First-principles data

When Ba3PtGe3 (C2/m) is calculated with r2SCAN meta-GGA, the partial DOS of Ba 5d states at EF per eV and Ba atom is 0.31, the partial DOS of Pt 5d states at EF per eV and Pt atom is 0.26, the partial DOS of Ge 4s states at EF per eV and Ge atom is 0.015 and the partial DOS of Ge 4p states at EF per eV and Ge atom is 0.36.
When Cs2Pu2Cl7 (Cmmm) is calculated with r2SCAN+U, the partial DOS of Pu 6d states at EF per eV and Pu atom is 0.043, the partial DOS of Pu 5f states at EF per eV and Pu atom is 4.00 and the partial DOS of Cl 3p states at EF per eV and Cl atom is 0.025.
We ran r2SCAN meta-GGA on Fe2Pt (Fd-3m) and found that its partial DOS of Fe 3d states at EF per eV and Fe atom is 0.47 and its partial DOS of Pt 5d states at EF per eV and Pt atom is 0.23.
We ran r2SCAN meta-GGA on Ag2AuZn6 (C2/c) and found that its partial DOS of Ag 4d states at EF per eV and Ag atom is 0.040, its partial DOS of Au 5d states at EF per eV and Au atom is 0.060 and its partial DOS of Zn 3d states at EF per eV and Zn atom is 0.006.
When CaAgAu2 (Cmcm) is calculated with r2SCAN meta-GGA, the partial DOS of Ca 3d states at EF per eV and Ca atom is 0.33, the partial DOS of Ag 4d states at EF per eV and Ag atom is 0.028 and the partial DOS of Au 5d states at EF per eV and Au atom is 0.048.
When Ba3AuAs (C2/m) is calculated with r2SCAN+rVV10, the partial DOS of Ba 5d states at EF per eV and Ba atom is 0.64, the partial DOS of Au 5d states at EF per eV and Au atom is 0.022, the partial DOS of As 4s states at EF per eV and As atom is 0.016 and the partial DOS of As 4p states at EF per eV and As atom is 0.25.
We ran r2SCAN meta-GGA on Hf2Rh3Pt3 (Pmmm) and found that its partial DOS of Hf 5d states at EF per eV and Hf atom is 0.15, its partial DOS of Rh 4d states at EF per eV and Rh atom is 1.00 and its partial DOS of Pt 5d states at EF per eV and Pt atom is 0.58.
We ran r2SCAN meta-GGA on MgTaRhIr (F-43m) and found that its partial DOS of Ta 5d states at EF per eV and Ta atom is 0.74, its partial DOS of Rh 4d states at EF per eV and Rh atom is 1.08 and its partial DOS of Ir 5d states at EF per eV and Ir atom is 0.60.